{"compound": "CeB2C(0001)", "space_group": "#166", "system": "top layer Ce, then B6C3", "method": "r2SCAN", "work function φ [eV]": 1.44}
{"compound": "CdLa2SiO6", "space_group": "#148", "method": "HSE06+BSE", "index of refraction n at a wavelength of 589 nm accounting for electron-hole attraction": 2.159}
{"compound": "Ca2Ge7O16", "space_group": "#117", "system": "temperature: 600 K", "method": "r2SCAN", "κ_lat [W m-1 K-1]": 1.7, "lattice thermal conductivity κ_pure of isotopically pure material [W m-1 K-1]": 1.7, "phonon thermal conductivity for a grain size of 100 nm [W m-1 K-1]": 1.6, "thermal diffusivity α (lattice only) [mm²/s]": 0.54, "volumetric heat capacity at constant volume [MJ/(m³ K)]": 3.11, "heat-capacity-weighted anharmonic phonon linewidth as a percentage of frequency": 3.4}
{"compound": "CsSrCO3F", "space_group": "P-6m2", "method": "HSE06", "lattice constant a [Å]": 5.397, "lattice constant c [Å]": 4.955, "calculated density [g cm⁻³]": 3.979, "average nearest-neighbor distance [Å]": 1.883}
{"compound": "Cu3ScS3", "space_group": "#148", "method": "r2SCAN", "CBM effective mass [m_0]": 1.10}
{"compound": "PtAu2", "space_group": "P-3m1", "method": "r2SCAN", "ρλ along the worst axis [×10⁻¹⁶ Ω m²]": 11.5}
{"compound": "BiAlS3", "space_group": "#11", "method": "PET-OMAD-S (machine-learned potential)", "volume per atom [A^3/atom]": 22.9}
{"compound": "K4SnTe2Se2", "space_group": "#62", "system": "temperature: 300 K", "method": "r2SCAN+rVV10", "wavenumber below which modes carry 50% of the heat in a polycrystal with 100 nm grains [cm^-1]": 22, "wavenumber below which modes carry 90% of the heat in a polycrystal with 100 nm grains [cm^-1]": 78}
{"compound": "K2CdThTe4", "space_group": "#10", "method": "PBEsol", "volume per atom [A^3/atom]": 35.2}
{"compound": "ordered Mg0.5Zn1.5Zr", "space_group": "#123", "method": "r2SCAN", "Zr 4d PDOS at EF (states/eV/Zr atom)": 1.25, "Zn 3d PDOS at EF (states/eV/Zn atom)": 0.015}
{"compound": "BeCd4S2Se3", "space_group": "#160", "method": "DSH+SOC", "calculated lowest direct bandgap [eV]": 1.940}
{"compound": "3R-niobium diselenide", "system": "-1.5% strain along [11-20], no Poisson relaxation", "method": "rVV10", "lowest zone-center optical phonon frequency (negative if imaginary) [cm^-1]": 124.3}
{"compound": "Hf6RhSb2", "space_group": "#189", "method": "PBEsol with spin–orbit coupling", "(1/ρ)(dρ/dT) at 300 K [% per K]": 0.35, "resistivity ρ at T = 77 K [μΩ·cm]": 8.8, "ρ_wire (8 nm, 300 K, best of three axes) [μΩ·cm]": 23, "300 K current-weighted mean free path of conduction electrons [nm]": 4.0, "τ_Drude (300 K) [fs]": 9.5, "electronic thermal conductivity from the Wiedemann–Franz law at 300 K [W m-1 K-1]": 16}
{"compound": "RaMn2O4", "space_group": "P21/m", "method": "HSE06", "highest Mn on-site moment magnitude within atom-centered spheres [Bohr magnetons]": 3.34}
{"compound": "RbLiCuF6", "space_group": "Imma", "method": "r2SCAN", "calculated Eg^dir [eV]": 0.28}
{"compound": "Rb2AgFeCl6", "space_group": "#225", "method": "r2SCAN+U+rVV10", "density of states effective mass for electrons [m_0]": 2.1, "effective density of states in the conduction band at 300 K [cm⁻³]": 7.8e+19, "energy offset of the next same-spin conduction band [eV]": 0.16, "mh* [m_0]": 0.68, "m*_DOS,h [m_0]": 1.5, "effective DOS Nv (T = 300 K) [cm⁻³]": 4.8e+19}
{"compound": "La5Si2Sb2", "space_group": "#64", "method": "r2SCAN+rVV10", "magnetic moment per atom [μ_B/atom]": 0.23}
{"compound": "Na3Li3In2F12", "space_group": "Ia-3d", "system": "at 300 K", "method": "r2SCAN", "median mean free path of heat-carrying phonons [nm]": 6.6, "median vg of heat-carrying phonons [km s⁻¹]": 2.1, "τ_median of heat-conducting phonons [ps]": 3.5}
{"compound": "Pb4P6N12S", "space_group": "I-43m", "method": "r2SCAN shifted to the HSE06 gap", "n(0)": 2.27, "electronic part of the relative permittivity (εel)": 5.14, "refractive index n (λ = 589 nm)": 2.36, "Abbe's number": 19, "direct absorption onset at α = 1 μm⁻¹ [eV]": 3.62, "calculated absorption threshold measured from the band-gap energy [eV]": 0.49}
{"compound": "Na4P4O12·4H2O", "space_group": "#2", "system": "hole transport", "method": "r2SCAN with spin–orbit coupling", "remark": "The holes are so heavy that they may hop rather than move in bands, which the calculation assumes", "maximum PF/τ at 300 K [×10¹⁰ W/(m K² s)]": 2.2, "maximum PF/τ at 600 K [×10¹⁰ W/(m K² s)]": 2.0, "maximum PF/τ at 900 K [×10¹⁰ W/(m K² s)]": 1.9}
{"compound": "AgCoInF6", "space_group": "P-31c", "method": "r2SCAN+U", "Curie–Weiss temperature [K]": -0.77}
{"compound": "Ni2Rh2Zn", "space_group": "#139", "method": "r2SCAN", "ΔHf [eV atom⁻¹]": -0.08}
{"compound": "Ca3BiP", "space_group": "#11", "method": "r2SCAN+rVV10", "hole mass along the b-axis [m_0]": 0.15, "m* of holes at 7° from the a-axis [m_0]": 6.0, "hole effective mass at 7° from the normal to the ab plane [m_0]": 28}
{"compound": "chalcopyrite AgInS2", "space_group": "I-42d", "method": "r2SCAN", "mean onsite force constant of the silver atoms [N/m]": 42, "mean onsite force constant of the indium atoms [N/m]": 155, "mean onsite force constant of the sulfur atoms [N/m]": 128}
{"compound": "Ca3Cd2Al", "space_group": "#123", "method": "PET-MAD-S 1.6 (machine-learned potential)", "ΔHf [eV atom⁻¹]": -0.32}
{"compound": "Hf2Co3NiSi4", "space_group": "#115", "method": "LDA", "lowest zone-center optical phonon frequency (negative if imaginary) [cm^-1]": 90.63}
{"compound": "beta-NaFeO2-type cadmium germanium nitride", "system": "point defect Al(Ge)", "method": "r2SCAN with HSE06 band edges", "remark": "further charges may be stable", "number of unpaired electrons in the 0 charge state": 1, "number of unpaired electrons in the -1 charge state": 0.00}
{"compound": "SnVO4", "space_group": "#65", "method": "r2SCAN", "B0 [GPa]": 234}
{"compound": "cesium tribromide (CsBr3)", "space_group": "#62", "method": "r2SCAN", "shear modulus of elasticity [GPa]": 3, "Young's modulus [GPa]": 8}
{"compound": "InGaSb2/amorphous Si0.6Sr0.4O0.97N0.42 interface", "method": "dielectric-dependent PBE0", "remark": "a learned potential made the glass; this method failed its lab check", "calculated band gap of the dielectric [eV]": 5.826}
{"compound": "K3Sr2PaS6", "space_group": "#12", "method": "r2SCAN+rVV10", "centre of gravity of the occupied S 3p states with respect to the top of the valence band [eV]": -1.01}
{"compound": "ordered Ga0.5Al0.5P", "space_group": "#156", "system": "(0001) biaxial strain, ε = +2%", "method": "GLLB-SC", "CBM effective mass [m_0]": 0.17}